Simulation summary

DD-RSH-CAM run on 1T-S2Ti [P-3m1], S self-interstitial (remark: further charges may be stable) finished: (+4/0) defect level above the top of the valence band = 0.38 eV, (+4/0) defect level below the bottom of the conduction band = 0.25 eV
DFT (r2SCAN) run on SnF3 [C2/c] finished: shear modulus of elasticity = 14.8 GPa, tensile modulus = 32.9 GPa, Poisson ratio (ν) = 0.11, mass density = 4.64 g/cm^3, bulk modulus of elasticity = 13.1 GPa, universal anisotropic index = 5.5
DFT (r2SCAN) run on Ti7Bi2 [P-62m] finished: mean Bader charge on titanium atoms = 0.47 e, mean Bader charge on bismuth atoms = -1.65 e
r²SCAN+rVV10 run on PtS2(0001) grown on LaOBr(001) finished: work of separation W_sep = 0.24 J/m^2, minimum distance across the interface d_min = 3.60 angstrom, potential step due to the interface dipole = 0.12 eV
hybrid DFT (HSE06) run on Bi3PdZr2 [P-4m2], at the lattice parameters of Zr2PdSb3 finished: lowest zone-center optical phonon frequency (negative if imaginary) = 58.57 cm⁻¹
r²SCAN+rVV10 run on AcBi3S6 [P2_1/m] finished: Bi 6s electron count per atom (filled states) = 2.0, barycentre of the filled part of the Bi 6s band referenced to the valence band edge E_v = -9.83 eV, Bi 6p electron count per atom (filled states) = 2.1, Ac 6d electron count per atom (filled states) = 1.8, Ac 5f electron count per atom (filled states) = 0.5, barycentre of the filled part of the Ac 5f band referenced to the valence band edge E_v = -2.88 eV
DFT (r2SCAN) run on Ba2Ge3Si4Sr3 [P-62m] finished: V_zz(Ba) = -4.52 ×10²¹ V/m², Ba-site field-gradient asymmetry parameter = 0.00, Ba NQCC (absolute value) = 25.8 MHz, highest NQR transition frequency for Ba = 12.9 MHz, V_zz(Sr) = -0.94 ×10²¹ V/m², Sr-site field-gradient asymmetry parameter = 0.14
DFT (r2SCAN) run on CoFe4V [P4/mmm] finished: E_f = -0.13 eV/atom